Computed values

## MnAs4 in C2/m
r²SCAN results
mean Bader basin volume (Mn): 12.3 Å³
mean Bader basin volume (As): 23.5 Å³

## YMgAl4 in Immm
r²SCAN results
mean Bader basin volume (Y): 16.8 Å³
mean Bader basin volume (Mg): 6.8 Å³
mean Bader basin volume (Al): 23.9 Å³